Computed values

Compound  Symmetry  System  Method  Result
β-gallium(III) oxide  C2/m, monoclinic  Au interstitial defect  DD-RSH-CAM  E(3+/4+) - E_VBM 0.88 eV; E_CBM - E(3+/4+) 4.84 eV; E(+/3+) - E_VBM 2.05 eV; E_CBM - E(+/3+) 3.68 eV
LiDy2CuO2Se2  P-4m2  -  DFT (r2SCAN)  effective hole mass parallel to the ab plane 0.72 m₀; hole effective mass along [001] 4.0 m₀
β-MoSi2  P6222  +3% uniaxial strain along [0001]  SevenNet-0 (machine-learned potential)  strain energy per atom 1.822 meV/atom; σ (uniaxial, tension positive) 1.254 GPa
intermetallic Ir3Ga  I4/mmm, tetragonal  -  DFT (r2SCAN)  DOS at E_F with SOC 0.54 per eV per atom
intermetallic MgHfRh2  P4/mmm, tetragonal  -  DFT (r2SCAN)  ε′(633 nm) -1.2; optical dielectric constant (imaginary part, 633 nm) 20
Hf2CoIr2NiAl2  P-4m2  -  DFT-PBEsol  bulk modulus K 204 GPa
neodymium carbodiimide (Nd2(CN2)3)  C2/m, monoclinic  -  DFT (r2SCAN)  heat of formation -0.89 eV per atom
magnesium scandium selenide spinel  -  (111) surface, terminated by a half-occupied layer of Sc over Mg  DFT (r2SCAN)  filled surface-state level above E_v 0.38 eV; mean tensile surface stress (τ_11 + τ_22)/2 0.2 N/m